First-principles data

- Pd$_8$Ga$_2$Si (palladium gallium silicide) (space group C2/m, No. 12): r²SCAN unscreened plasma energy of free electrons 4.10 eV, least unscreened plasma energy over polarisations 3.62 eV, plasmonic quality −ε1/ε2 at 633 nm 0.26, sunlight absorbed by an opaque piece 38 %, daylight through a 10 nm film 26 %, width of hyperbolic range 0.00 eV
- Cr-Co-Ru compound CrCoRu$_2$ (space group P4/mmm, No. 123): r²SCAN unscreened plasma energy of free electrons 6.17 eV, least unscreened plasma energy over polarisations 5.47 eV, lowest plasmon 9.83 eV, plasmonic quality −ε1/ε2 at 633 nm 0.09, sunlight absorbed by an opaque piece 30 %, daylight through a 10 nm film 10 %
- Zr-Rh-Cu compound Zr$_4$RhCu$_3$ (space group R$\bar{3}$m, No. 166): r²SCAN unscreened plasma energy of free electrons 3.48 eV, least unscreened plasma energy over polarisations 3.15 eV, lowest plasmon 13.81 eV, plasmonic quality −ε1/ε2 at 633 nm 0.44, sunlight absorbed by an opaque piece 38 %, daylight through a 10 nm film 35 %
- SrNiZnGe$_2$ (strontium nickel zinc germanide) (space group I$\bar{4}$m2, No. 119): r²SCAN unscreened plasma energy of free electrons 4.92 eV, least unscreened plasma energy over polarisations 4.66 eV, lowest plasmon 14.48 eV, sunlight absorbed by an opaque piece 48 %, daylight through a 10 nm film 28 %, width of hyperbolic range 0.00 eV
- Zr-Ta-Ru compound Zr$_4$TaRu$_5$ (space group P4/mmm, No. 123): r²SCAN unscreened plasma energy of free electrons 4.17 eV, least unscreened plasma energy over polarisations 3.66 eV, lowest plasmon 12.01 eV, sunlight absorbed by an opaque piece 44 %, daylight through a 10 nm film 20 %, width of hyperbolic range 0.00 eV
- Sc-V-Al compound ScV$_2$Al$_4$ (space group I4/mmm, No. 139): r²SCAN unscreened plasma energy of free electrons 2.79 eV, least unscreened plasma energy over polarisations 1.86 eV, lowest plasmon 16.26 eV, sunlight absorbed by an opaque piece 48 %, daylight through a 10 nm film 18 %, width of hyperbolic range 0.00 eV
- Ag$_3$BS$_4$ (space group Pmn2$_1$, No. 31): r²SCAN unscreened plasma energy of free electrons 2.74 eV, least unscreened plasma energy over polarisations 1.78 eV, lowest plasmon 17.71 eV, plasmonic quality −ε1/ε2 at 633 nm 0.19, sunlight absorbed by an opaque piece 62 %, daylight through a 10 nm film 82 %
- Pt-In compound PtIn$_4$ (space group I4/mmm, No. 139): r²SCAN unscreened plasma energy of free electrons 6.80 eV, least unscreened plasma energy over polarisations 6.75 eV, lowest plasmon 12.01 eV, plasmonic quality −ε1/ε2 at 633 nm 0.49, sunlight absorbed by an opaque piece 27 %, daylight through a 10 nm film 20 %
- Ca$_2$Au$_3$GaGe$_4$ (calcium gold gallium germanide) (space group P$\bar{4}$m2, No. 115): r²SCAN unscreened plasma energy of free electrons 4.45 eV, least unscreened plasma energy over polarisations 2.60 eV, lowest plasmon 13.92 eV, sunlight absorbed by an opaque piece 41 %, daylight through a 10 nm film 23 %, width of hyperbolic range 0.00 eV
- Sc-Ru-Bi compound Sc$_2$RuBi (space group P4/mmm, No. 123): r²SCAN unscreened plasma energy of free electrons 4.90 eV, least unscreened plasma energy over polarisations 3.18 eV, lowest plasmon 12.48 eV, plasmonic quality −ε1/ε2 at 633 nm 0.04, sunlight absorbed by an opaque piece 41 %, daylight through a 10 nm film 23 %
- Ba-In-Sn compound BaIn$_2$Sn$_3$ (space group C2/m, No. 12): r²SCAN unscreened plasma energy of free electrons 3.91 eV, least unscreened plasma energy over polarisations 3.36 eV, lowest plasmon 11.22 eV, plasmonic quality −ε1/ε2 at 633 nm 0.60, sunlight absorbed by an opaque piece 29 %, daylight through a 10 nm film 16 %
- Zr-Rh-Ag compound Zr$_2$Rh$_2$Ag (space group P4/mbm, No. 127): r²SCAN unscreened plasma energy of free electrons 3.53 eV, least unscreened plasma energy over polarisations 2.76 eV, lowest plasmon 11.61 eV, sunlight absorbed by an opaque piece 44 %, daylight through a 10 nm film 27 %, width of hyperbolic range 0.00 eV
- RhTiTe$_4$ (rhodium titanium telluride) (space group C2/m, No. 12): r2SCAN+rVV10 unscreened plasma energy of free electrons 2.75 eV, least unscreened plasma energy over polarisations 1.06 eV, lowest plasmon 17.88 eV, sunlight absorbed by an opaque piece 55 %, daylight through a 10 nm film 31 %, width of hyperbolic range 0.24 eV
- Cu-Ag-In compound CuAg$_2$In$_4$ (space group C2/m, No. 12): r²SCAN unscreened plasma energy of free electrons 7.31 eV, least unscreened plasma energy over polarisations 6.41 eV, lowest plasmon 10.56 eV, plasmonic quality −ε1/ε2 at 633 nm 1.3, sunlight absorbed by an opaque piece 18 %, daylight through a 10 nm film 19 %
- MgNi$_2$Sb (magnesium nickel antimonide) (space group Fm$\bar{3}$m, No. 225): r²SCAN unscreened plasma energy of free electrons 5.72 eV, lowest plasmon 1.29 eV, width of clear window above plasmon 0.00 eV, sunlight absorbed by an opaque piece 44 %, daylight through a 10 nm film 18 %, mean interband ε2 from 800 to 2500 nm 2.9
- Nb6CuGa (space group Pm-3): r²SCAN unscreened plasma energy of free electrons 4.06 eV, lowest plasmon 19.59 eV, plasmonic quality −ε1/ε2 at 633 nm 0.31, sunlight absorbed by an opaque piece 33 %, daylight through a 10 nm film 17 %, mean interband ε2 from 800 to 2500 nm 57
- Ti4N (space group Pm-3m): r²SCAN unscreened plasma energy of free electrons 2.81 eV, lowest plasmon 13.56 eV, sunlight absorbed by an opaque piece 45 %, daylight through a 10 nm film 27 %, mean interband ε2 from 800 to 2500 nm 37
- LaRhPtP (space group P4/nmm): r²SCAN unscreened plasma energy of free electrons 3.43 eV, lowest plasmon 13.90 eV, sunlight absorbed by an opaque piece 54 %, daylight through a 10 nm film 35 %, width of hyperbolic range 0.00 eV, mean interband ε2 from 800 to 2500 nm 22
- Cu-Ag compound Cu$_7$Ag (space group P$\bar{1}$, No. 2): r²SCAN unscreened plasma energy of free electrons 8.80 eV, least unscreened plasma energy over polarisations 8.61 eV, lowest plasmon 9.47 eV, plasmonic quality −ε1/ε2 at 633 nm 1.3, sunlight absorbed by an opaque piece 19 %, daylight through a 10 nm film 41 %
- Ta-Pd-Pt compound Ta$_2$Pd$_3$Pt$_2$ (space group C2/m, No. 12): r²SCAN unscreened plasma energy of free electrons 3.52 eV, least unscreened plasma energy over polarisations 2.61 eV, lowest plasmon 23.24 eV, sunlight absorbed by an opaque piece 47 %, daylight through a 10 nm film 18 %, width of hyperbolic range 0.00 eV
- Sr-Au-In compound SrAu$_4$In$_6$ (space group I$\bar{4}$2m, No. 121): r²SCAN unscreened plasma energy of free electrons 4.19 eV, least unscreened plasma energy over polarisations 3.50 eV, lowest plasmon 11.07 eV, plasmonic quality −ε1/ε2 at 633 nm 0.78, sunlight absorbed by an opaque piece 26 %, daylight through a 10 nm film 22 %
- Hf-Ti-In compound Hf$_2$TiIn (space group P4/mmm, No. 123): r²SCAN unscreened plasma energy of free electrons 2.66 eV, lowest plasmon 14.46 eV, plasmonic quality −ε1/ε2 at 633 nm 0.08, sunlight absorbed by an opaque piece 40 %, daylight through a 10 nm film 23 %, mean interband ε2 from 800 to 2500 nm 48
- ScTi5Ru6 (space group Immm): r²SCAN unscreened plasma energy of free electrons 4.64 eV, least unscreened plasma energy over polarisations 4.51 eV, lowest plasmon 10.93 eV, sunlight absorbed by an opaque piece 44 %, daylight through a 10 nm film 11 %, width of hyperbolic range 0.00 eV
- Ti-Ni-Au-Zn compound TiNiAuZn (space group F$\bar{4}$3m, No. 216): r²SCAN unscreened plasma energy of free electrons 4.72 eV, lowest plasmon 13.04 eV, sunlight absorbed by an opaque piece 43 %, daylight through a 10 nm film 25 %, mean interband ε2 from 800 to 2500 nm 29
- Y$_2$Pd$_2$Si$_3$ (yttrium palladium silicide) (space group Cmcm, No. 63): r²SCAN unscreened plasma energy of free electrons 2.68 eV, least unscreened plasma energy over polarisations 2.10 eV, lowest plasmon 16.03 eV, sunlight absorbed by an opaque piece 49 %, daylight through a 10 nm film 26 %, width of hyperbolic range 0.00 eV
- Mo-Co-Rh compound Mo$_2$CoRh (space group Pmmm, No. 47): r²SCAN unscreened plasma energy of free electrons 5.48 eV, least unscreened plasma energy over polarisations 4.45 eV, lowest plasmon 10.05 eV, plasmonic quality −ε1/ε2 at 633 nm 0.14, sunlight absorbed by an opaque piece 31 %, daylight through a 10 nm film 10 %
- Mg-Ni-Ag compound Mg$_2$NiAg (space group P4/mmm, No. 123): r²SCAN unscreened plasma energy of free electrons 6.53 eV, least unscreened plasma energy over polarisations 6.46 eV, lowest plasmon 10.49 eV, plasmonic quality −ε1/ε2 at 633 nm 0.54, sunlight absorbed by an opaque piece 26 %, daylight through a 10 nm film 28 %
- V-Ir-Pt compound V$_3$Ir$_2$Pt (space group P4/mmm, No. 123): r²SCAN unscreened plasma energy of free electrons 5.27 eV, least unscreened plasma energy over polarisations 4.57 eV, lowest plasmon 12.53 eV, sunlight absorbed by an opaque piece 37 %, daylight through a 10 nm film 11 %, width of hyperbolic range 0.00 eV
- Hf$_4$PdCuP$_2$ (hafnium palladium copper phosphide) (space group Pm, No. 6): r²SCAN unscreened plasma energy of free electrons 3.22 eV, least unscreened plasma energy over polarisations 2.10 eV, lowest plasmon 18.34 eV, sunlight absorbed by an opaque piece 49 %, daylight through a 10 nm film 34 %, width of hyperbolic range 0.00 eV
- Ca-Zn-Sn compound Ca$_3$Zn$_2$Sn$_4$ (space group C2/m, No. 12): r²SCAN unscreened plasma energy of free electrons 2.85 eV, least unscreened plasma energy over polarisations 1.95 eV, lowest plasmon 12.75 eV, sunlight absorbed by an opaque piece 48 %, daylight through a 10 nm film 17 %, width of hyperbolic range 0.02 eV
- CaLa$_2$HfAs$_4$ (calcium lanthanum hafnium arsenide) (space group P2/m, No. 10): r2SCAN+rVV10 unscreened plasma energy of free electrons 1.64 eV, least unscreened plasma energy over polarisations 1.48 eV, lowest plasmon 11.19 eV, sunlight absorbed by an opaque piece 62 %, daylight through a 10 nm film 39 %, width of hyperbolic range 0.00 eV
- Sr$_2$CaPd$_4$As$_3$ (strontium calcium palladium arsenide) (space group P$\bar{4}$m2, No. 115): r²SCAN unscreened plasma energy of free electrons 2.85 eV, lowest plasmon 13.40 eV, sunlight absorbed by an opaque piece 55 %, daylight through a 10 nm film 44 %, width of hyperbolic range 0.00 eV, mean interband ε2 from 800 to 2500 nm 18